HSE06 + spin-orbit coupling gives hole carriers in 2H-tungsten disulfide a highest power factor over relaxation time (with a coefficient of at least 100 microvolt per K, 300 K) of 3.1 ×10¹⁰ W/(m K² s) and a highest power factor over relaxation time (with a coefficient of at least 100 microvolt per K, 600 K) of 11 ×10¹⁰ W/(m K² s).